Computed values

Crystal  Space group  Functional  Result
AgFeF₅  P1̄  r2SCAN+U  cell volume 97.86 Å³; number of atoms in the cell 7
Ca₃Au₂Cd₂Sb₄  P3̄m1  MACE-MPA-0 (machine-learned potential)  conventional cell volume 301.4 Å³; number of atoms in the cell 11
FeTh₂N₃  Immm  r2SCAN  volume of the conventional unit cell 176.4 Å³; number of atoms in the cell 12; volume per atom 14.70 Å³
Ge₂BiO₃  C2/m  r2SCAN+rVV10  volume of the conventional unit cell 403.3 Å³; number of formula units Z 4
Sr₄Pd₃Zn  Pmm2  r2SCAN  volume of the conventional unit cell 226.6 Å³; number of formula units Z 1; volume per atom 28.33 Å³
SrSi  Immm  r2SCAN  unit cell volume 1120 Å³; number of atoms in the cell 40
Rb₃K₃HgBr₈  R3̄m  r2SCAN+rVV10  unit cell volume (hexagonal axes, 45 atoms) 1742 Å³
HfTe  I4₁md  HSE06  cell volume V 184.0 Å³; number of atoms in the cell 8; volume per atom 23.00 Å³
HfZr₂Zn  P4/mmm  r2SCAN  volume of the unit cell 83.24 Å³; number of atoms in the cell 4
zinc oxide  P4₂/mmc  LDA  unit cell volume 45.83 Å³; number of formula units Z 2
SrCaHf2O6  Imm2  PBEsol  conventional cell volume 262.4 Å³; number of formula units Z 2
NiFe  Pm-3m  PET-OMat-S (machine-learned potential)  volume of the unit cell (2 atoms) 22.89 Å³; volume per atom 11.45 Å³